{"compound": "NbCoNiB2", "space_group": "I-4m2", "method": "r²SCAN", "bulk resistivity times mean free path along the axis where the product is largest [×10⁻¹⁶ Ω m²]": 12.3}
{"compound": "potassium magnesium telluride (K2MgTe2)", "space_group": "Ibam", "method": "the study of doping limits (r2SCAN+rVV10, against HSE06's band edges)", "n-type Fermi-level pinning position below the conduction band edge [eV]": 0.29, "p-type pinning energy relative to the VBM [eV]": 0.17, "min(n-type doping limit below CBM, p-type doping limit above VBM) [eV]": 0.17}
{"compound": "film of cubic CsHgF3(110) on tetragonal CuInSe2(110)", "method": "r2SCAN+rVV10", "work of interfacial separation [J/m2]": 0.805, "shortest interatomic distance across the interface [angstrom]": 2.09, "interfacial dipole [eV]": 0.236}
{"compound": "As2Sb", "space_group": "C2/m", "method": "r2SCAN+rVV10", "Re(ε) at 633 nm": 11, "imaginary part of the dielectric constant at a wavelength of 633 nm": 10}